HSE06 run on Ge33.33O66.67 glass, S atom occupying an O site, site-averaged (remark: this method failed its lab check; a learned potential made the glass) finished: (2+/+) double donor level above the valence band = 2.18 eV, (2+/+) double donor level below the conduction band = 3.04 eV, (+/0) donor level above the valence band = 1.18 eV, (+/0) donor level below the conduction band = 4.04 eV, (2+/0) transition level above the valence band = 1.68 eV, (2+/0) transition level below the conduction band = 3.54 eV
HSE06 run on Al7YN8 in Cm, no. 8, C atom occupying a N lattice site, on the 2a site, fractional coordinates 0.7, 0, 0.01 finished: (3+/+) transition level above the valence band = 0.36 eV, (3+/+) transition level below the conduction band = 4.17 eV, (+/0) donor level above the valence band = 0.83 eV, (+/0) donor level below the conduction band = 3.69 eV, (0/−) acceptor level above the valence band = 1.19 eV, (0/−) acceptor level below the conduction band = 3.34 eV
HSE06 run on thortveitite-type Sc2Si2O7, Sc self-interstitial (remark: further charges may be stable) finished: (3+/2+) triple donor level above the valence band = 3.62 eV, (3+/2+) triple donor level below the conduction band = 2.77 eV, (2+/+) double donor level above the valence band = 4.83 eV, (2+/+) double donor level below the conduction band = 1.56 eV
r2SCAN run on α-Al2O3 in R-3c, vacancy of Al next to interstitial H (remark: the host may rearrange around v_Al–H_i(-4); v_Al–H_i(-4) may not be converged) finished: (2−/4−) transition level above the valence band = 6.40 eV